First-principles data

CsCl-type VRu
functional: r²SCAN+rVV10
total magnetic moment per formula unit: 0.79 μB

CsScO2 (space group Fd-3m)
functional: DFT-r2SCAN
magnetic moment: 0.00 μB per formula unit

Rh2Co4Pt (space group R3m)
functional: DFT-PBEsol
remark: another spin order may be lower
net moment: 8.03 μB/formula unit

C5H2NBrCl4 (space group P1)
functional: r²SCAN+D4
magnetic moment per formula unit: 0.00 μB

Gd3YSc4O12 (space group Pm)
functional: DFT-r2SCAN
remark: another spin order may be lower
magnetic moment: 21.0 μB per formula unit

CaCuN (space group I4/mmm)
functional: DFT-PBE
total magnetic moment: 0.00 μB per formula unit

Pu3Sn (space group P4mm)
functional: DFT-HSE06
magnetic moment per formula unit: 0.00 μB

CaZrSb (space group P4/nmm)
functional: r²SCAN+rVV10
net magnetic moment: 0.00 μB/formula unit